First-principles data

chalcopyrite copper indium selenide (#122), Cu vacancy, Δμ at the growth limit of lowest defect ΔHf
functional: r2SCAN with HSE06 band edges
E_f(q = 0, EF = E_VBM): 0.43 eV
E_f(q = -1, EF = E_VBM): 0.47 eV

Sr6SnO8 (#225), Li atom occupying a Sr lattice site, Δμ at the growth limit of lowest defect ΔHf
functional: r2SCAN with HSE06 band edges
remark: further charges may be stable
E_f(q = +1, EF = E_VBM): 1.00 eV
E_f(q = 0, EF = E_VBM): 1.66 eV
E_f(q = -1, EF = E_VBM): 2.89 eV

KCuZrS3 (#63), H interstitial, Δμ at the growth limit of lowest defect ΔHf
functional: r2SCAN with HSE06 band edges
E_f(q = +1, EF = E_VBM): 0.73 eV
E_f(q = -1, EF = E_VBM): 3.16 eV

Lu3Al5O12 (Ia-3d), interstitial Lu, in the growth that favours it most
functional: r2SCAN with HSE06 band edges
remark: further charges may be stable
E_f(q = +3, EF = E_VBM): -5.47 eV
E_f(q = +1, EF = E_VBM): 5.38 eV